tetragonal Rb₂CsBN₂ [P4₂/mnm]
functional: r²SCAN+rVV10
net magnetic moment: 0.00 μB per formula unit